First-principles data

Formula  Method  Remark  Result
Nb₂GaC(0001) with a Pt(111) overlayer  r2SCAN+rVV10  -  work of separation 5.98 J m⁻²; closest atomic contact across the interface 2.52 angstrom; work function of Pt minus that of Nb₂GaC 1.08 eV
KTaO₃(100) with an InGaN₂(100) [wurtzite (11-20)] overlayer  r2SCAN+rVV10  -  work of separation 0.846 J m⁻²; closest atomic contact across the interface 1.98 angstrom; interface dipole potential 3.17 eV
Nb(110)/Sc₂O₃(110) (bixbyite type) stack  r2SCAN+rVV10  this method failed a lab check: a work of adhesion's change between two substrates  work of separation 1.71 J m⁻²; adhesion energy Wad (capped at twice the metal's surface energy) 1.71 J m⁻²; equilibrium contact angle 108 degrees
P42/mnm Bi2MgO6(110) on F-43m AlAs(110)  r2SCAN+rVV10  -  work of separation 4.56 J m⁻²; closest atomic contact across the interface 1.72 angstrom; interface dipole potential 1.90 eV